DFT results

Zr3Ir2RhIn3 (P-62m, hexagonal) | DFT-PBEsol | volume of the unit cell (Z = 1): 165.5 Å³
In (Cmcm, orthorhombic) | SevenNet-0 (machine-learned potential) | volume of the unit cell: 110.6 Å³ | number of atoms in the cell: 4
SnCl2F2 (I4/mmm) | rev-vdW-DF2 | volume of the unit cell (Z = 2): 242.7 Å³
Ca2RhPt4Ge3 (P-4m2) | DFT (r2SCAN) | volume of the unit cell (10 atoms): 182.7 Å³ | volume per atom: 18.27 Å³
TlAuS2 (P4212, tetragonal) | DFT (r2SCAN) | volume of the unit cell: 203.4 Å³ | number of atoms in the cell: 8
PtGe15Te8Se8 (P1) | r2SCANh | volume of the unit cell (32 atoms): 825.0 Å³
Cu2As (Fm-3m, cubic) | MACE-MPA-0 (machine-learned potential) | volume of the unit cell: 188.3 Å³ | number of formula units Z: 4 | volume per atom: 15.69 Å³
InB3P2Sb2 (Pm, monoclinic) | DFT-PBE | volume of the unit cell (Z = 1): 145.1 Å³ | volume per atom: 18.13 Å³